First-principles data

Q: What does DFT-PBEsol give for the MoW2Si6 (001) surface (C222, orthorhombic) (6.6 Å film)?
A: The surface formation energy is 2.3 J m-2.

Q: What does r2SCAN+rVV10 give for the PdK2O2 (310) surface (Immm, orthorhombic)?
A: The surface formation energy is 0.8 J m-2.

Task: estimate the r2SCAN+rVV10 result for the PdNiCa2 (110) surface (Fm-3m, cubic).
Answer: surface formation energy 0.9 J m-2

Q: What does PET-OMAD-S (machine-learned potential) give for the Mo2WTa2 (100) surface (C2/m, monoclinic) (19.4 Å film)?
A: The surface formation energy is 3.1 J m-2.

Task: estimate the DFT-PBEsol result for the Ca2N (11-20) surface (R-3m, rhombohedral) (5.3 Å film).
Answer: surface formation energy 0.9 J m-2

Task: estimate the DFT-PBE result for the Ag2ScY (111) surface (Fm-3m, cubic).
Answer: surface formation energy 1.1 J m-2

Task: estimate the DFT-PBE result for the Ni2B2O (103) surface (I4/mmm, tetragonal) (no spin).
Answer: surface formation energy 1.8 J m-2

Task: estimate the DFT-PBE result for the (001) surface of SnGeO4 (P21/c) (10.3 Å film).
Answer: surface formation energy 1.2 J m-2

Q: What does DFT-r2SCAN give for the Mg26AgO27 (001) surface (I4/mmm, tetragonal)?
A: The surface formation energy is 1.0 J m-2.

Task: estimate the optB88-vdW result for the rock salt ZrN (001) surface (Fm-3m, cubic) (11.4 Å film) (remark: doubtful: it includes the strain energy of another functional's geometry).
Answer: surface formation energy 1.7 J m-2

Q: What does DFT-r2SCAN give for the AuRbI3 (100) surface (C2/m, monoclinic) (17.6 Å film)?
A: The surface formation energy is 0.1 J m-2.

Q: What does DFT-PBEsol give for the Tc3ScC (100) surface (Pm-3m, cubic)?
A: The surface formation energy is 2.5 J m-2.

Measurements on Ag (Fm-3m) find a mean surface energy of 1.13 J/m² (solid-vapor).
Task: estimate the DFT (LDA) result for the hcp Ag (0001) surface (P63/mmc, hexagonal) (16.4 Å film) (remark: doubtful: it includes the strain energy of another functional's geometry).
Answer: surface formation energy 1.2 J m-2

Q: What does PET-OMAD-S (machine-learned potential) give for the (010) surface of ZrTi2N3 (Immm) (6.6 Å film)?
A: The surface formation energy is 1.3 J m-2.

Task: estimate the DFT-PBE result for the Co2CaGe2 (001) surface (I4/mmm, tetragonal) (another cut, no spin).
Answer: surface formation energy 1.1 J m-2

Task: estimate the r2SCAN+rVV10 result for the AuSr2O2I (0001) surface (R-3m, rhombohedral) (remark: may be polar).
Answer: surface formation energy 1.3 J m-2

Task: estimate the DFT-PBE result for the PbYCa (001) surface (I4/mmm, tetragonal).
Answer: surface formation energy 0.4 J m-2

Task: estimate the r2SCAN+rVV10 result for the BiSF (0001) surface (R-3m, rhombohedral).
Answer: surface formation energy 0.1 J m-2

Task: estimate the DFT-PBEsol result for the AlCuAg (11-20) surface (P3m1, trigonal) (4.2 Å film).
Answer: surface formation energy 1.3 J m-2

Task: estimate the EAM (force field) result for the AgAu6 (001) surface (C2/m, monoclinic) (19.1 Å film).
Answer: surface formation energy 1.3 J m-2

Q: What does PET-MAD-S 1.6 (machine-learned potential) give for the Ti3Zr2N5 (001) surface (C2/m, monoclinic) (4.9 Å film)?
A: The surface formation energy is 2.2 J m-2.

Q: What does DFT-PBE give for the (010) surface of SnPb2SiCGe3 (Amm2) (8.3 Å film) (remark: doubtful: it includes the strain energy of another functional's geometry)?
A: The surface formation energy is 0.7 J m-2.

Q: What does PET-MAD-S 1.6 (machine-learned potential) give for the TaPO5 (100) surface (P4/nmm, tetragonal) (6.5 Å film)?
A: The surface formation energy is 1.3 J m-2.

Task: estimate the DFT-r2SCAN result for the (11-22) surface of ZrBe2 (P6/mmm).
Answer: surface formation energy 2.2 J m-2

Q: What does rev-vdW-DF2 give for the (110) surface of WMoSi4 (Cmme) (7.8 Å film) (remark: doubtful: it includes the strain energy of another functional's geometry)?
A: The surface formation energy is 2.7 J m-2.

Task: estimate the DFT-PBEsol result for the BaS2 (001) surface (Cmcm, orthorhombic) (6.0 Å film).
Answer: surface formation energy 0.3 J m-2

Task: estimate the WC result for the Al2Ga2GeO8 (001) surface (C2/m, monoclinic) (22.9 Å film) (remark: doubtful: it includes the strain energy of another functional's geometry).
Answer: surface formation energy 1.8 J m-2

Q: What does DFT-PBE give for the Rh3LaB2 (10-11) surface (P6/mmm, hexagonal)?
A: The surface formation energy is 1.4 J m-2.

Q: What does AM05 give for the Co2GeSi (001) surface (P21, monoclinic) (9.0 Å film) (remark: doubtful: it includes the strain energy of another functional's geometry)?
A: The surface formation energy is 2.4 J m-2.

Q: What does DFT-PBE give for the CaKCO3F (11-20) surface (P-6m2, hexagonal) (5.2 Å film)?
A: The surface formation energy is 0.4 J m-2.

Task: estimate the r2SCAN+rVV10 result for the YbRb2I2Cl2 (112) surface (I4/mmm, tetragonal).
Answer: surface formation energy 0.4 J m-2

Q: What does DFT (LDA) give for the PtIrGeSi (010) surface (Pmc21, orthorhombic) (12.2 Å film) (remark: doubtful: it includes the strain energy of another functional's geometry)?
A: The surface formation energy is 2.4 J m-2.